Simulation summary

| Formula | Space group | Case | measured | Method | Remark | Result |
|---|---|---|---|---|---|---|
| CoSc2S4 | Fd-3m | - | - | r2SCAN meta-GGA | - | ρ<sub>calc</sub> 3.23 g/cc; energy relative to the most stable decomposition products 30 meV per atom; cohesion energy 5.20 eV/atom |
| Sc<sub>4</sub>MgIr<sub>5</sub> | P4/mmm, #123 | - | - | r2SCAN meta-GGA | - | ω<sub>p</sub> 5.12 eV; v<sub>F</sub>,rms 8.30 ×10⁵ m/s; ρλ 16.6 ×10⁻¹⁶ Ω m²; smallest intraband plasma frequency 5.08 eV; plasma frequency along the direction where it is highest 5.22 eV; ρ × λ (best axis) 15.0 ×10⁻¹⁶ Ω m² |
| IrAuS4 | P2/m | +0.75% biaxial strain in the (001) plane | - | HSE06 hybrid DFT | - | volume 19.1 Å3/atom |
| CuPt6CaB2 | P6/mmm | - | - | r2SCAN meta-GGA | - | Im ε<sub>inter</sub> at ħω = 0.5 eV 23; Im ε<sub>inter</sub> at ħω = 0.75 eV 26; Im ε<sub>inter</sub> at ħω = 1 eV 27; Im ε<sub>inter</sub> at ħω = 1.25 eV 42; Im ε<sub>inter</sub> at ħω = 1.5 eV 39; Im ε<sub>inter</sub> at ħω = 2 eV 18 |
| Cu<sub>11</sub>Mg<sub>4</sub>O<sub>15</sub> | Pm, #6 | - | - | r2SCAN meta-GGA | - | computed minimum vertical gap between the valence and conduction bands 0.91 eV |
| Mg<sub>2</sub>HgCdS<sub>4</sub> | I-42m, #121 | missing Cd atom | - | HSE06 hybrid DFT | further charges may be stable | (4+/2+) transition level above the valence band 0.23 eV; (4+/2+) transition level below the conduction band 2.36 eV; (2+/0) transition level above the valence band 0.85 eV; (2+/0) transition level below the conduction band 1.73 eV; (0/2−) transition level above the valence band 1.42 eV; (0/2−) transition level below the conduction band 1.17 eV |
| C<sub>14</sub>H<sub>10</sub>N<sub>2</sub>NiO<sub>4</sub>S<sub>4</sub> | P-1, #2 | - | - | r2SCAN+rVV10 | - | stiffness coefficient c<sub>44</sub> 17.7 GPa; stiffness coefficient c<sub>55</sub> 34.3 GPa; stiffness coefficient c<sub>66</sub> 14.8 GPa; stiffness coefficient c<sub>14</sub> -13.7 GPa; stiffness coefficient c<sub>15</sub> -21.7 GPa; stiffness coefficient c<sub>16</sub> 1.4 GPa |
| hexagonal diamond tin | P6<sub>3</sub>/mmc, #194 | biaxially strained by -1.5% in the (0001) plane | - | DFT (PBEsol) | - | softest optical mode frequency at q = 0 (negative if unstable) 25.52 cm⁻¹ |
| lithium nitride hydride | I4<sub>1</sub>/a, #88 | - | - | r2SCAN meta-GGA | - | Li root mean square displacement (1D RMSD) at 0 K 0.088 Å; N root mean square displacement (1D RMSD) at 0 K 0.061 Å; H root mean square displacement (1D RMSD) at 0 K 0.151 Å |
| LiMgCuAl | F-43m | - | - | r2SCAN meta-GGA | - | shear modulus μ 53 GPa; Young's modulus of elasticity 127 GPa |
| RbCrS<sub>2</sub> | R-3m, #166 | - | - | r2SCAN meta-GGA | - | m<sub>e</sub>* (∥ ab) 0.53 m₀; m<sub>e</sub>* along c 1.0 m₀ |
| Sm<sub>3</sub>NiGaS<sub>7</sub> | P6<sub>3</sub>, #173 | - | - | r2SCAN meta-GGA | - | Sm root mean square displacement (1D RMSD) at 298 K 0.091 Å; Ni root mean square displacement (1D RMSD) at 298 K 0.093 Å; Ga root mean square displacement (1D RMSD) at 298 K 0.089 Å; S root mean square displacement (1D RMSD) at 298 K 0.091 Å |
| rhombohedral sulfur | R-3, #148 | biaxially strained by +0.75% in the (0001) plane | unstrained S (epsilon rhombohedral (S6 rings), R-3): density = 2.14 g/cm³; unstrained S (rhombohedral S6, R-3): a = 10.818, c = 4.28 Å (hexagonal axes) | HSE06+D3 | - | length of lattice vector a 11.00 Å; lattice parameter c 4.511 Å; ρ<sub>calc</sub> 2.026 g/cc; mean nearest-neighbour distance 2.045 Å; shortest S nearest-neighbour distance 2.045 Å; maximum first-shell S–neighbour separation r<sub>max</sub> 2.045 Å |
| Ag<sub>3</sub>GeF<sub>6</sub> | Pnnm, #58 | - | - | r2SCAN meta-GGA | - | Im ε<sub>inter</sub> at ħω = 0.5 eV 0.07; Im ε<sub>inter</sub> at ħω = 0.75 eV 0.02; Im ε<sub>inter</sub> at ħω = 1 eV 0.01; Im ε<sub>inter</sub> at ħω = 1.25 eV 0.00; Im ε<sub>inter</sub> at ħω = 1.5 eV 0.00; Im ε<sub>inter</sub> at ħω = 2 eV 0.21 |
| Ta<sub>2</sub>TiIr | Fm-3m, #225 | - | - | DFT-LDA | - | softest optical mode frequency at q = 0 (negative if unstable) 158.6 cm⁻¹ |
| cubic BaS(100) grown on cubic BaSnO<sub>3</sub>(100) | - | - | - | r2SCAN+rVV10 with HSE06 band edges | - | ΔE<sub>v</sub> (film relative to the substrate) 1.11 eV; ΔE<sub>c</sub> (film relative to the substrate) 1.59 eV |
| In4P3As | P3m1 | - | - | rev-vdW-DF2 | - | volume 27.2 Å3/atom |
| Gd2CuO4 | I4/mmm | -2.4% uniaxial strain along [100] | - | r2SCAN meta-GGA | - | mean density of states in a window of roughly ±0.2 eV centred on E<sub>F</sub> 0.097 states/eV per atom; spin polarisation in the vicinity of the Fermi level -4.92 %; maximum atom-resolved spin moment 6.745 Bohr magnetons |
| chalcopyrite MgSiP2 | I-42d | Mg vacancy | - | r2SCAN with HSE06 band edges | - | unpaired-electron count n<sub>unp</sub> at a net charge of +4 0.00; unpaired-electron count n<sub>unp</sub> at a net charge of +3 1; unpaired-electron count n<sub>unp</sub> at a net charge of +2 0.00; unpaired-electron count n<sub>unp</sub> at a net charge of 0 0.00; unpaired-electron count n<sub>unp</sub> at a net charge of -1 1; unpaired-electron count n<sub>unp</sub> at a net charge of -2 0.00 |
| MgPb<sub>2</sub>SnTeS<sub>3</sub> | Pm, #6 | - | - | DFT (PBEsol) | - | volume 25.5 Å3/atom |
| CoPdZn6 | P4/mmm | - | - | r2SCAN meta-GGA | - | volume scaling exponent of the magnetic moment 1.30; bulk modulus under hydrostatic loading 123 GPa |
| MgBe<sub>3</sub>Se<sub>4</sub> | P-43m, #215 | biaxially strained by +1.5% in the (001) plane | - | r2SCAN meta-GGA | - | hole effective mass m<sub>h</sub>* harmonically averaged over directions 0.500 m₀; E(ε) − E(0) 2.814 meV per atom; average in-plane stress (σ<sub>xx</sub> + σ<sub>yy</sub>)/2 (tensile > 0) 1.551 GPa |
| Fe<sub>2</sub>PdPtNi<sub>4</sub>B<sub>4</sub> | Amm2, #38 | - | - | r2SCAN meta-GGA | - | ΔE<sub>f</sub> -0.14 eV/atom |
| Pb<sub>2</sub>AlBiO<sub>6</sub> | I4/m, #87 | - | - | SevenNet-0 (machine-learned potential) | - | volume 13.2 Å3/atom |
| Ti5Al2 | C2/m | at 6 GPa | - | EAM (force field) | doubtful: it relaxed to a cell whose proportions differ from the given one's by over 8% | softest optical mode frequency at q = 0 (negative if unstable) 153.2 cm⁻¹ |
| NiCu3 | R-3m | - | - | r2SCAN+SOC | - | orbital moment μ<sub>L</sub> of Ni for spins parallel to the c axis 0.042 Bohr magnetons; orbital moment of Ni for a-axis magnetisation 0.033 Bohr magnetons |
| SrLi<sub>2</sub>GeS<sub>2</sub>Se<sub>2</sub> | C2, #5 | biaxially strained by +2% in the (001) plane | - | RS-DDH | - | computed energy gap 3.03 eV |
| Yb2Mn2O7 | Fd-3m | - | - | HSE06 hybrid DFT | - | computed energy gap 2.72 eV |
| Sr2LaGaO5 | Fmmm | F on O's site, site 8e at 0.25 0.25 0 | - | HSE06 hybrid DFT | - | (+/−) transition level above the valence band 4.12 eV; (+/−) transition level below the conduction band 0.87 eV |
| BaTiGeO<sub>5</sub> | C2/c, #15 | electrons | - | HSE06+SOC | - | max. power factor/τ (T = 300 K) 11 ×10¹⁰ W/(m K² s); max. power factor/τ (T = 600 K) 24 ×10¹⁰ W/(m K² s); max. power factor/τ (T = 900 K) 34 ×10¹⁰ W/(m K² s) |
| Li6Si2O7 | P-421m | electrons | - | HSE06+SOC | - | S (300 K, doping 1e+18 cm⁻³) -436 μV K⁻¹; S (300 K, doping 1e+19 cm⁻³) -243 μV K⁻¹; S (300 K, doping 1e+20 cm⁻³) -86 μV K⁻¹; S (300 K, doping 1e+21 cm⁻³) -24 μV K⁻¹ |
| ScPd<sub>2</sub>Zn<sub>10</sub> | Fmmm, #69 | - | - | r2SCAN meta-GGA | - | CIELAB lightness L* 80; redness (a*) 4; CIELAB b* 0.00; colour coordinate C* (CIELAB) 4 |